Computed values

r2SCAN, harmonic gives MnCoB3 in Cmcm a maximum phonon wavenumber at the r2SCAN level of 892 cm^-1, a lowest r2SCAN phonon frequency at zone-boundary points q = G/2 (negative if imaginary) of 87 cm^-1, an ω_upper/ω_lower of the lowest phonon gap (r2SCAN, 1 if none) of 1.25 and a harmonic vibrational heat capacity per unit volume at 298 K calculated with r2SCAN of 3.601 MJ/(m³·K).